First-principles data

According to r²SCAN, orthorhombic Ca3Ni2Zn9 [Immm] has a bulk modulus of 67 GPa.

At the r²SCAN level, tetragonal Sc2Rh4Pd2B [I4/mmm] shows a bulk modulus of 193 GPa.

According to r²SCAN, hexagonal Ce2Fe12P7 [P-6] has a bulk modulus of 143 GPa.

According to r²SCAN, antiperovskite Tm3InN has a bulk modulus of 102 GPa.

At the r²SCAN level, tetragonal BaSrW2O8 [I-4] shows a bulk modulus of 68 GPa.

According to r²SCAN+U, La2CoFeO6 [R-3] has a bulk modulus of 179 GPa.

At the r²SCAN+U level, Ba3NiSb2O9 [P-3m1] shows a bulk modulus of 141 GPa.

According to r²SCAN, cubic TiCoNiSn [F-43m] has a bulk modulus of 162 GPa.

At the r²SCAN level, orthorhombic MnAl5 [Pmma] shows a bulk modulus of 86 GPa.

According to r²SCAN+rVV10, orthorhombic Ba5As4 [Cmce] has a bulk modulus of 36 GPa.

At the r²SCAN+rVV10 level, Mg5Al2Te8 [I-4m2] shows a bulk modulus of 34 GPa.

According to MACE-MPA-0 (machine-learned potential), hexagonal PbGeTeO6 [P-6c2] has a bulk modulus of 93 GPa.